First-principles data

| Formula | Symmetry | System | Functional | Remark | Result | experiment |
|---|---|---|---|---|---|---|
| monoclinic MgSn5Te6(10-1) | C2/m | terminated by Te over MgSn5Te4, from the bulk band edges | HSE06 | - | CBM depth below vacuum 3.67 eV | - |
| monoclinic InPSr4 | C2/c | - | r2SCAN | metallic, and in good metals electrons carry most of the heat | B/G ratio 2.19; compressional wave velocity 3.15 km/s; shear sound velocity 1.68 km/s; Debye velocity 1.87 km/s; Θ_D 166 K; minimum lattice contribution to the thermal conductivity 0.32 W m⁻¹ K⁻¹ | - |
| Rb5LiO2Te | P4/mmm | Rb on Li's site | r2SCAN+rVV10 with HSE06 band edges | - | (1+/0) CTL above the VBM 0.63 eV; donor ionization energy (1+/0) 1.32 eV | - |
| tetragonal LiNdO4Ti | P4/nmm | evaluated at temperature T = 300 K | r2SCAN | - | phonon frequency at 50% of cumulative κ_lat (grain size 100 nm) 148 cm⁻¹; phonon frequency at 90% of cumulative κ_lat (grain size 100 nm) 410 cm⁻¹ | - |
| rhombohedral B2MgO6Sn | R-3 | face: (1 0 4), atoms: as cut | a search for surface states (r2SCAN) | - | theoretical portion of the bandgap spanned by surface states 2.97 eV; theoretical extension of filled surface states into the gap from the valence band edge 1.29 eV; theoretical extension of empty surface states into the gap from the conduction band edge 1.68 eV | - |
| Zr2Pt2S2Te5Se | Cm | - | PBEsol | - | DOS near E_F (about ±0.4 eV) 0.280 states/eV per atom | - |
| BaSr2Zn2Ga2 | R-3m | - | r2SCAN+rVV10 | - | barium electric field gradient (V_zz) -9.76 ×10²¹ V/m²; η of the EFG at Ba 0.00; abs(C_Q) for Ba 55.7 MHz; highest-frequency Ba NQR line 27.9 MHz; strontium electric field gradient (V_zz) 2.33 ×10²¹ V/m²; η of the EFG at Sr 0.00 | - |
| Ca4MgZn | P4/mmm | - | r2SCAN | - | reflectivity at 450 nm 51 %; reflectivity at 550 nm 67 %; reflectivity at 633 nm 79 %; reflectivity at 650 nm 80 % | - |
| rhombohedral Al2Se6Zn3 | R3 | holes | r2SCAN + spin-orbit coupling | - | thermoelectric power at 900 K and a carrier density of 1e+18 cm⁻³ 711 μV/K; thermoelectric power at 900 K and a carrier density of 1e+19 cm⁻³ 513 μV/K; thermoelectric power at 900 K and a carrier density of 1e+20 cm⁻³ 318 μV/K; thermoelectric power at 900 K and a carrier density of 1e+21 cm⁻³ 140 μV/K | - |
| tetragonal strontium disulfide | I4/mcm | Se_S defect | r2SCAN with HSE06 band edges | - | free-to-bound emission linewidth at 300 K (hole capture in charge state -1) 0.58 eV | - |
| Heusler Cu2InY | Fm-3m | - | r2SCAN | - | phonon energy at 50% accumulation of the 77 K electrical resistivity 8.8 meV | - |
| demicheleite-(Cl) (bismuth thiochloride) | - | at the r2SCAN+rVV10 geometry | r2SCAN+rVV10 with independent particles and HSE06's gap, where absorption reaches 1 per μm | by direct transitions alone, 0.40 eV above the indirect gap | theoretical E_g (optical) 2.95 eV | band gap = 1.89 eV (SbSI type) |
| monoclinic O5PdSe2 | C2/c | - | r2SCAN+rVV10 | - | pressure derivative of the band gap -39.4 meV/GPa; theoretical dE_g/d ln V 1.10 eV; theoretical change in the smallest direct energy gap per unit volumetric strain 1.09 eV; bulk modulus −V(∂P/∂V) 27.9 GPa | - |
| a-Si9As34Te17.1Se39.9 (at.%) | - | - | r2SCAN+D3 | a learned potential made the glass | ΔE_f -0.071 eV/atom | - |
| tetragonal Ru5SnTa4 | P4/mmm | - | r2SCAN | elastically unstable | density 14.1 g/cm3 | - |
| InCrO3 | Pnma | (100) surface, 10.7 Å film | r2SCAN+rVV10 | not the ground state | largest local magnetic moment (spin contribution) 2.541 μ_B | - |